First-principles data

[r²SCAN+SOC] AlFeGe [Pnma, no. 62] (remark: another spin order may be lower): net moment m per formula unit = 1.00 μ_B
[r²SCAN+rVV10] Mg2NbN2 [P-3m1]: net moment m per formula unit = 0.00 μ_B
[r²SCAN+rVV10] AsCd2P3Sn2 [C2, no. 5]: net moment m per formula unit = 0.00 μ_B
[r2SCAN] B4GeTaTi2 [P3m1, no. 156]: net moment m per formula unit = 0.00 μ_B
[PBEsol] calcite-type nickelous carbonate (remark: not the ground state): net moment m per formula unit = 2.0 μ_B
[r2SCAN] U3Pt3Ga8 [C2/m]: net moment m per formula unit = 0.00 μ_B
[HSE06] Fe2Ir4GaAl [P4/mmm]: net moment m per formula unit = 9.92 μ_B
[HSE06] MoN4Zn3 [Pmn2_1, no. 31]: net moment m per formula unit = 0.00 μ_B
[LDA] SiTe8V4 [F-43m, no. 216]: net moment m per formula unit = 3.23 μ_B
[mTASK] AuCrTe4 [P2/m, no. 10]: net moment m per formula unit = 0.00 μ_B
[optB86b-vdW] Cl2HTm [P6_3/mmc, no. 194] (remark: 4f moments left out): net moment m per formula unit = 0.00 μ_B
[r2SCAN] Cs4F6Rb [R-3c, no. 167]: net moment m per formula unit = 1.00 μ_B
[HSE06] As2Cu3K3 [R-3m, no. 166]: net moment m per formula unit = 0.00 μ_B
[AM05] Al5Co2 [P6_3/mmc, no. 194]: net moment m per formula unit = 0.00 μ_B
[r2SCAN] Mg5Pd8Pt11 [P4/mmm, no. 123]: net moment m per formula unit = 0.00 μ_B
[r²SCAN+rVV10] Rb2CoMnSe4 [Fddd]: net moment m per formula unit = 0.00 μ_B
[PBEsol] CoFe [Cmmm, no. 65] (remark: doubtful): net moment m per formula unit = 4.27 μ_B
[r²SCAN+rVV10] ScTeBr [R3m]: net moment m per formula unit = 0.00 μ_B
[r²SCAN+rVV10] Co2Cu [P2/m, no. 10] (remark: another spin order may be lower): net moment m per formula unit = 3.69 μ_B
[r2SCAN] BaCNi [Pnma, no. 62]: net moment m per formula unit = 0.00 μ_B
[r2SCAN] Al6Ni3Ru2 [P-3m1, no. 164]: net moment m per formula unit = 0.00 μ_B
[r2SCAN] hexagonal WC [P-6m2]: net moment m per formula unit = 0.00 μ_B
[r²SCAN+rVV10] ITe2Y3 [P-3m1, no. 164]: net moment m per formula unit = 0.00 μ_B
[r²SCAN+U] tribarium tungstate [C2/c, no. 15]: net moment m per formula unit = 0.00 μ_B